First-principles data

DFT (r2SCAN) run on HfTa2B6 (P6/mmm) finished: R(450 nm) = 48 %, R(550 nm) = 63 %, R(633 nm) = 68 %, R(650 nm) = 69 %
DFT (r2SCAN) run on Pd8AlBi2 (C2/m) finished: R(450 nm) = 54 %, R(550 nm) = 59 %, R(633 nm) = 62 %, R(650 nm) = 63 %